DFT results

r2SCAN gives Ti4NiSb2 [I4/mcm, no. 140] an electrons per atom (filled shells, Sb 5p) of 3.8 and a band centre from the Fermi level (filled shells, Sb 5p) of -3.32 eV.

r2SCAN gives LuSbO4 [I41/amd, no. 141] a bulk modulus of 144 GPa.

r2SCAN predicts that IrAu2Sn4 [C2/m] has a calculated band gap of 0.0 eV.

r2SCAN+rVV10 gives Ba2SrCaTe4 [P2/m] an isochoric specific heat at 298 K of 0.214 J/(g K).